Crystal & Space group & System & Method & Remark & Result \\
\hline
Br5I2Rb2 & P1 & - & r2SCAN+rVV10 & - & E above hull 36 meV/atom; energy of cohesion 2.27 eV per atom; density 3.98 g/cm^3; energy of formation including the spin-orbit interaction -0.936 eV per atom \\
ScMgRh4Ga2 & P4/mmm & - & r²SCAN & - & ρλ figure of merit along the worst transport axis 20.9 ×10⁻¹⁶ Ω m² \\
YCuF6 & R-3 & - & PBEsol & - & polycrystalline shear modulus in the Voigt-Reuss-Hill approximation 22.89 GPa; Hill Young's modulus E_H 48.62 GPa; C11 41.23 GPa; C12 -11.85 GPa; C13 19.24 GPa; C33 69.30 GPa \\
BrCa2N2 & C2/c & - & r²SCAN & - & Ca 3d projected DOS at the Fermi level (states/eV per Ca atom) 0.16; N 2p projected DOS at the Fermi level (states/eV per N atom) 0.47; Br 4p projected DOS at the Fermi level (states/eV per Br atom) 0.014 \\
Co4Ge4Sn2Y & I-42m & - & r²SCAN & - & distance between the nearest cobalt and germanium atoms 2.28 angstrom; distance between the nearest cobalt and tin atoms 2.56 angstrom; distance between the nearest yttrium and germanium atoms 3.02 angstrom \\
K2CoCl4 & P21/c & - & HSE06 & - & ε_∞ 2.54; refr. index 1.59; refractive index anisotropy (Δn) 0.006; sub-bandgap reflectance 0.052; clamped-ion polarisability 15.5 Å³ per formula unit \\
As4BePb2Zn & I-42m & - & PET-OMAD-S (machine-learned potential) & - & polycrystalline shear modulus in the Voigt-Reuss-Hill approximation 24.86 GPa; Hill Young's modulus E_H 64.93 GPa; C11 80.31 GPa; C12 43.26 GPa; C13 46.08 GPa; C33 71.61 GPa \\
Y3Sc3CuTe2 & P-62m & - & r²SCAN & - & DOS(E_F) (with SOC) 1.06 per eV per atom \\
Tl2CeInCl6 & P21/c & - & r2SCAN+U & - & fully spin-polarised energy range at the top of the valence band 0.73 eV; onset of opposite-spin states above the bottom of the conduction band 0.66 eV \\
Mg8Au2Al & Imm2 & - & r²SCAN & - & elastic tensor component C11 113 GPa; elastic tensor component C12 51.8 GPa; elastic tensor component C13 14.1 GPa; elastic tensor component C22 68.7 GPa; elastic tensor component C23 60.9 GPa; elastic tensor component C33 98.7 GPa \\
Ag2AsS2 & Pc & - & r²SCAN & - & B/G 3.21; speed of longitudinal sound waves 3.42 km s⁻¹; transverse acoustic velocity 1.60 km s⁻¹; v_m 1.80 km s⁻¹; T_D 193 K; minimal lattice thermal conductivity (k_min) 0.48 W/m·K \\
Ba3In2MoO9 & Immm & - & r²SCAN & - & B/G 1.85; speed of longitudinal sound waves 5.97 km s⁻¹; transverse acoustic velocity 3.35 km s⁻¹; v_m 3.72 km s⁻¹; T_D 455 K; minimal lattice thermal conductivity (k_min) 1.2 W/m·K \\
BiCl8TlZn2 & R-3 & - & r2SCAN+rVV10 & - & main component V_zz of the EFG tensor at Tl 2.87 ×10²¹ V/m²; quadrupole asymmetry parameter for thallium 0.00; main component V_zz of the EFG tensor at Bi -1.30 ×10²¹ V/m²; quadrupole asymmetry parameter for bismuth 0.00; abs(C_Q) for Bi 13.3 MHz; highest pure quadrupole resonance frequency of bismuth 2.22 MHz \\
Ca2AlVO5 & Cm & - & r2SCAN+U & - & E above hull 0.0 meV/atom; density 3.67 g/cm^3 \\
Cr2O8PbTl2 & R-3m & - & r²SCAN & - & main component V_zz of the EFG tensor at Tl -7.94 ×10²¹ V/m²; quadrupole asymmetry parameter for thallium 0.00; main component V_zz of the EFG tensor at Pb -22.0 ×10²¹ V/m²; quadrupole asymmetry parameter for lead 0.00; main component V_zz of the EFG tensor at Cr 0.85 ×10²¹ V/m²; quadrupole asymmetry parameter for chromium 0.00 \\
Pd2RhSr8 & C2/m & - & r2SCAN+rVV10 & - & Rh 4d electron count per atom (filled states) 9.2; occupied Rh 4d band center relative to the Fermi level -1.76 eV; Pd 4d electron count per atom (filled states) 9.7; occupied Pd 4d band center relative to the Fermi level -2.66 eV \\
H8Pu2Sr & C2/m & - & r²SCAN & - & valence-band hole effective mass at an angle of 8° to c 7.5 m₀; hole effective mass along [010] 27 m₀; hole effective mass m_h* at 8° from the (100) normal 40 m₀ \\
Hf2WRu5B2 & P4/mbm & - & r²SCAN & - & ρλ figure of merit along the worst transport axis 50.7 ×10⁻¹⁶ Ω m² \\
Mg7Rh3 & C2/m & - & r²SCAN & - & spectral width of the hyperbolic regime 0.00 eV; average imaginary part of the interband relative permittivity (800–2500 nm) 28 \\
CCoSiU & P4/nmm & - & r²SCAN & - & main component V_zz of the EFG tensor at C -0.60 ×10²¹ V/m²; quadrupole asymmetry parameter for carbon 0.61 \\
GeRh2SiSr2 & P4mm & - & r²SCAN & - & mean atomic volume 25 Å³ per atom \\
AcTcO4F2 & P1 & - & r²SCAN & - & E(VB) − E(VB−1) 0.07 eV \\
SrV2O6 & C2/m & Mo on V's site & HSE06 & The perfect crystal gains by a distortion that a defect or a carrier set off in another calculation, so it is probably unstable at 0 K, and these numbers are for the undistorted form & transition level ε(+/0) measured from the VBM 3.02 eV; transition level ε(+/0) measured down from the CBM 0.98 eV \\
calcium ferrite-type CaAl2O4 & Pnma & - & r²SCAN & - & clamped-ion permittivity ε_∞ computed with the r2SCAN functional 3.34 \\
Pd5B3 & I4/mcm & (001) surface & r²SCAN & - & E_vac − E_F 4.5 eV \\
O11Sn4Sr4 & Pm & conduction-band electrons & r2SCAN with spin–orbit coupling & The undoped crystal's own electrons and holes change the coefficient by 10 μV/K or more up to 10¹⁹ per cm³ at 600 K and up to 10¹⁹ at 900 K, and the second set's often at heavier doping and lower temperature too. Those values hang on the gap, and on giving electrons and holes the same relaxation time. r2SCAN usually makes a gap too narrow. HSE06 gives these bands a gap of 0.64 eV & peak τ-scaled power factor σS²/τ at 300 K 2.7 ×10¹⁰ W/(m K² s); peak τ-scaled power factor σS²/τ at 600 K 7.2 ×10¹⁰ W/(m K² s); peak τ-scaled power factor σS²/τ at 900 K 13 ×10¹⁰ W/(m K² s) \\
titanium aluminide (101)/zinc gallate (001) interface & - & - & r2SCAN+rVV10 & this method failed its lab check & work of separation 1.63 J/m²; effective work of adhesion min(W_sep, 2γ_metal) 1.63 J/m²; contact angle 102 degrees \\
CoMg2Rh9 & P4/mmm & - & r²SCAN & - & mean atomic volume 14 Å³ per atom \\
KAt & Fm-3m & (001) surface, 14.4 Å film & TM & - & surface ionization potential (IP) 5.4 eV \\
MoNi2Si3 & Pmc21 & neutral Ni monovacancy (VNi) (next to 3 Mo, 2 Ni and 5 Si), 24 atoms per supercell, pure elements as reference & vdW-DF-cx & doubtful: it includes the strain energy of another functional's geometry & E_f 2.1 eV \\
B in place of Si at the interface of C49-TiSi2(021) on Si(110) & - & 1.19×10¹⁴ per cm² & HSE06 & the contact is strongly strained; the reference site may not be converged; an idealized interface; the same calculation in r2SCAN failed its lab check & E(impurity at interface) − E(impurity in bulk Si) -1.05 eV; difference in dopant formation energy, interface minus bulk C49-TiSi2 -0.44 eV; partition energy, bulk C49-TiSi2 minus bulk Si -0.61 eV \\
Rh6Pt & C2/m & - & r²SCAN & - & unscreened Drude plasma energy 8.53 eV; lowest principal unscreened plasma frequency 8.28 eV; energy of the lowest plasmon mode 8.96 eV; −ε′/ε″ (633 nm) 1.2; α_s (opaque sample) 16 %; fraction of daylight transmitted by a 10-nm-thick film 11 % \\